Calculated properties

Y2RuNi (space group Fm-3m, cubic); r2SCAN+rVV10; conventional cell volume 306.1 Å³; number of formula units Z 4; volume per atom 19.13 Å³
BaCu6P2 (space group I4/mmm, tetragonal); r2SCAN+rVV10; conventional cell volume (Z = 2) 282.2 Å³
Ba2TaCu3P4 (space group P4_2/nnm, tetragonal); r2SCAN; conventional cell volume (Z = 2) 413.0 Å³; volume per atom 20.65 Å³
CaAg2Zn2 (space group I4/mmm, tetragonal); r2SCAN; conventional cell volume 403.1 Å³; number of atoms in the cell 20
VMo3N4 (space group P2/m, monoclinic); r2SCAN; conventional cell volume 77.44 Å³; number of formula units Z 1
ZrTi3 (space group Pmmn); r2SCAN; conventional cell volume 150.9 Å³; number of atoms in the cell 8
Li4NiRhO6 (space group C2, monoclinic); r2SCAN+U; conventional cell volume 202.3 Å³; number of formula units Z 2
ψ-Au3In2; PBE; conventional cell volume 109.9 Å³; number of atoms in the cell 5; volume per atom 21.98 Å³